Computed values

ZnI2 [R-3m] by rev-vdW-DF2 => cell volume (hexagonal axes, 9 atoms) 289.2 Å³
vanadium iron nickel germanide (VFeNiGe) [F-43m, cubic] by GGA-PBE (remark: doubtful) => cell volume (Z = 4) 194.6 Å³
RbSc5Te2Se6 [Cm] by r²SCAN => cell volume 777.9 Å³, number of atoms in the cell 28
platinum (Pt) [Fm-3m, cubic] by GGA-PBEsol => cell volume (4 atoms) 60.22 Å³
strontium magnesium silicide (SrMgSi₄) [P6/mmm, hexagonal] by r²SCAN+SOC => cell volume (6 atoms) 117.4 Å³
chalcopyrite copper aluminum disulfide by LDA => cell volume 281.6 Å³, number of formula units Z 4
magnesium mercury sulfide (MgHg₃S₄) [P-43m, cubic] by GGA-PBEsol => cell volume 197.7 Å³, number of formula units Z 1
alpha-cristobalite silica [P4₃2₁2, tetragonal] by GGA-PBE => cell volume (12 atoms) 184.3 Å³, volume per atom 15.36 Å³
Ta-Mo compound TaMo₄ [I4/m, tetragonal] by HSEsol => cell volume (Z = 2) 155.7 Å³
calcium lanthanum antimonide (CaLa₂Sb₂) [P4/mbm, tetragonal] by r²SCAN => cell volume (Z = 2) 326.4 Å³
Mg4Cu2Zn [R-3m] by PET-OMAD-S (machine-learned potential) => cell volume (hexagonal axes) 363.8 Å³, number of formula units Z 3
Cu₂AlBS₄ [Aem2, orthorhombic] by r²SCAN => cell volume 519.5 Å³, number of formula units Z 4, volume per atom 16.23 Å³